r2SCAN predicts that rhombohedral RbBa3BiO6 (rubidium barium bismuth oxide) in R-3c has a distance to the convex hull of 0.0 meV atom⁻¹, a crystal binding energy relative to isolated atoms of 4.58 eV/atom, a mass density of 6.53 g cm⁻³ and a heat of formation with spin-orbit effects included of -2.165 eV/atom.
r2SCAN + spin-orbit coupling predicts that electrons in Cd2SeS in P3m1 has a largest ratio of power factor to scattering time at 300 K of 1.4 ×10¹⁰ W/(m K² s), a largest ratio of power factor to scattering time at 600 K of 3.9 ×10¹⁰ W/(m K² s) and a largest ratio of power factor to scattering time at 900 K of 7.1 ×10¹⁰ W/(m K² s).
r2SCAN + spin-orbit coupling gives holes in the valence band of orthorhombic C1 Cs2 O3 in Pnma (remark: The holes are so heavy that they may hop rather than move in bands, which the calculation assumes) an absolute Seebeck coefficient S(T = 300 K) at doping level N = 1e+18 cm⁻³ of 768 μV/K, an absolute Seebeck coefficient S(T = 300 K) at doping level N = 1e+19 cm⁻³ of 570 μV/K, an absolute Seebeck coefficient S(T = 300 K) at doping level N = 1e+20 cm⁻³ of 372 μV/K and an absolute Seebeck coefficient S(T = 300 K) at doping level N = 1e+21 cm⁻³ of 174 μV/K.
r2SCAN gives orthorhombic Br1 Eu1 O3 Te1 in Pnma a Eu magnetic moment of 5.94 μ_B and a Br magnetic moment of -0.05 μ_B.
PBEsol predicts that monoclinic AgTaO3 (silver tantalum oxide) in C2/m ((010) plane strained biaxially by -1.6%) (remark: without LO-TO splitting) has a highest Γ-point phonon frequency of 924 1/cm.
strained cells' levels (r2SCAN, without spin-orbit coupling) predicts that monoclinic Ag4 Cd1 Si2 Te7 in C2 (temperature: 600, bands: hse06, carriers: holes, doping: 19) has a valence-band deformation potential of 2.1 eV.
r2SCAN+rVV10 and r2SCAN gives monoclinic Bi4 S1 Te5 in Cm (remark: signs depend on the cell's orientation) a piezoelectric constant e11 of -0.31 C m⁻², a piezoelectric constant e12 of -0.14 C m⁻², a piezoelectric constant e13 of -0.10 C m⁻², a piezoelectric constant e15 of 0.00 C m⁻², a piezoelectric constant e24 of 0.27 C m⁻² and a piezoelectric constant e26 of -0.34 C m⁻².
PBEsol gives MnIn2S2Se2 in P1 (on the lattice of MnGa2S2Se2) a net magnetic moment μ of 0.71 μ_B/atom.
r2SCAN+rVV10 predicts that 2H-SnS2 has a distance to the convex hull of 0.0 meV atom⁻¹, a crystal binding energy relative to isolated atoms of 3.73 eV/atom, a mass density of 4.39 g cm⁻³ and a heat of formation with spin-orbit effects included of -0.516 eV/atom. In the lab, SnS2 (P-3m1) shows a cohesive energy of 3.49 eV per atom (heats of formation), a density of 4.6 g/cm³ and a formation enthalpy of -40 kcal/mol (298 K).
r2SCAN gives tetragonal intermetallic ZrRh2Pt in P4/mmm a d_NN(Rh–Pt) of 2.79 Å and a d_NN(Zr–Rh) of 2.79 Å.
r2SCAN gives BaZrWO6 in P-31c (at 600 K) a lattice contribution to the thermal conductivity of 1.4 W/(m·K), a κ_L (isotopically pure) of 1.4 W/(m·K), a κ_L at 100 nm grain size of 1.3 W/(m·K), a thermal diffusivity due to phonons of 0.57 mm²/s, an isochoric heat capacity per unit volume of 2.41 MJ/(m³ K) and a heat-capacity-weighted relative anharmonic linewidth (% of phonon frequency) of 7.9.
r2SCAN+rVV10 gives LuI3 in R-3 a conduction-band density-of-states effective mass of 6.7 mₑ, an effective density of states at the conduction band edge at 300 K of 4.4e+20 cm⁻³, an energy separation to the next conduction band of 0.03 eV, an effective mass of a hole (m*_h) of 1.1 mₑ, a density of states effective mass of holes of 1.9 mₑ and a valence-band effective DOS at 300 K of 6.4e+19 cm⁻³.
r2SCAN gives Ag2FeGeSe4 in Pmn21 a C44 of 13.3 GPa, a C55 of 12.8 GPa and a C66 of 11.4 GPa.
EAM (force field) predicts that tetragonal intermetallic Cu4Ni in I4/mmm has an elastic tensor component C44 of 84.34 GPa, a ν (Hill average) of 0.312, a longitudinal acoustic velocity (polycrystalline average) of 4.851 km s⁻¹, a speed of sound (shear waves, polycrystal) of 2.538 km s⁻¹ and a Θ_D (elastic) of 372.8 K.
r2SCAN with HSE06 band edges gives Bi on Mo's site in Bi2Mo3O12 in P21/c (site 4e at 0.04 0.61 0.42) an E_ZPL (electron capture, initial charge 0) of 2.78 eV, a relaxation energy for electron capture in charge state 0 of 0.98 eV, an average vibrational quantum for electron capture by a centre of charge 0 of 47 meV, a lower limit on the Huang–Rhys factor for electron capture by a center of charge 0 of 20.8, a classical nonradiative multiphonon (NMP) barrier for electron capture in charge state 0 of 0.82 eV and a PL band maximum ħω_max for radiative capture of a CBM electron in charge state 0 of 1.80 eV.
RS-DDH predicts that trigonal Cd2 Se1 Te1 in P3m1 has a theoretical electronic band gap of 1.09 eV.
r2SCAN+rVV10 with HSE06 band edges gives a Ni_In center in tetragonal AgIn5Se8 (silver indium selenide) in P-42m (1b (0.5 0.5 0.5), allowed μ_i giving the lowest defect E_form) (remark: further charges may be stable) a formation energy with the Fermi level at midgap of 0.86 eV.
r2SCAN gives orthorhombic intermetallic Zn2Ga3Al in Cmmm a plasma energy of 11.14 eV, a square root of the mean-square Fermi velocity of 14.6 ×10⁵ m/s, a ρλ of 6.10 ×10⁻¹⁶ Ω m², a smallest principal plasma frequency of 11.06 eV, a maximum plasma energy ħω_p of 11.21 eV and a ρλ along the most favorable axis of 5.92 ×10⁻¹⁶ Ω m².
r2SCAN+rVV10 predicts that monoclinic CaZn2Br6·6H2O in C2/m has an E(VB) − E(VB−1) of 0.02 eV.
r2SCAN gives orthorhombic UMoB4 (uranium molybdenum boride) in Cmmm a G of 204 GPa, a Young's modulus of elasticity of 473 GPa, a Poisson ratio of 0.16, a mass density of 9.89 g cm⁻³, a K of 232 GPa and a universal anisotropy index (5G_V/G_R + K_V/K_R − 6) of 0.22.
r2SCAN shifted to the HSE06 gap predicts that monoclinic Th2NpN5 (thorium neptunium nitride) in C2/c has a theoretical absorption onset energy minus bandgap of 0.02 eV, a direct absorption onset at α = 10 μm⁻¹ of 2.56 eV, an absorption coefficient at 589 nm from direct transitions of 1.7 per μm and a maximum theoretical PV efficiency for a 0.5-micrometer-thick absorber (direct absorption only) of 22.6 %.
r2SCAN predicts that Ca2Rh4GeSb3 in P-4m2 has a (ρλ)_max (worst transport axis) of 46.4 ×10⁻¹⁶ Ω m².
r2SCAN gives ScPd2Si in Cmcm a C44 of 53.6 GPa, a C55 of 85.5 GPa and a C66 of 81.5 GPa.
r2SCAN+U+rVV10 gives triclinic Tl2GaVCl6 (thallium gallium vanadium chloride) in P-1 a hole effective mass at 7° from the normal to the bc plane of 1.9 mₑ, an effective hole mass along a direction 7 degrees from the crystallographic b axis of 2.0 mₑ and a hole effective mass at 14° from the c* axis of 2.6 mₑ.
r2SCAN predicts that monoclinic intermetallic Cu2AgAu2Zn2 in C2/m has a G of 30.3 GPa, a Young's modulus of elasticity of 84.4 GPa, a Poisson ratio of 0.39, a mass density of 12.2 g cm⁻³, a K of 129 GPa and a universal anisotropy index (5G_V/G_R + K_V/K_R − 6) of 2.8.
r2SCAN predicts that monoclinic Ba1 H2 S1 Sr1 in C2/m has a hole eff. mass (directional harmonic avg.) of 0.665 mₑ, a VRH shear modulus G of 24.21 GPa, a Hill-averaged Young's modulus of 60.15 GPa, a Ba2SH2–Sr2SH2 mixing energy (P-3m1 endmembers as reference) of 11.82 meV atom⁻¹, a ν (Hill average) of 0.242 and a longitudinal acoustic velocity (polycrystalline average) of 4.409 km s⁻¹.
HSE06+D3(BJ) gives monoclinic In4 S3 Se1 in Cm ((100) plane strained biaxially by -1%) (remark: without LO-TO splitting) a highest Γ-point phonon frequency of 328 1/cm.
r2SCAN gives NaLaTiO4 in P4/nmm a distance to the convex hull of 2 meV atom⁻¹, a crystal binding energy relative to isolated atoms of 6.25 eV/atom and a mass density of 4.91 g cm⁻³.
HSE06 + spin-orbit coupling predicts that holes in K2PbP4O12 in I-4 has an absolute Seebeck coefficient S(T = 900 K) at doping level N = 1e+18 cm⁻³ of 702 μV/K, an absolute Seebeck coefficient S(T = 900 K) at doping level N = 1e+19 cm⁻³ of 504 μV/K, an absolute Seebeck coefficient S(T = 900 K) at doping level N = 1e+20 cm⁻³ of 308 μV/K and an absolute Seebeck coefficient S(T = 900 K) at doping level N = 1e+21 cm⁻³ of 126 μV/K.
r2SCAN+rVV10 gives I4/mcm CoSn2(101) on P-3m1 MgAl2C2(10-11), fit 2 (remark: this method failed a lab check: work of separation) an ideal work of separation (W_sep) of 0.893 J/m^2.
r2SCAN+SOC gives a Nb_V center (site 2 of 2) in tetragonal intermetallic V4MoRh5 in P4/mmm (x_Nb = 25%) a density of states within about 0.4 eV of the Fermi energy of 0.929 states/eV per atom.
r2SCAN predicts that monoclinic intermetallic BaMg3In9 in C2/m has a density of states at the Fermi level of 0.40 per eV per atom.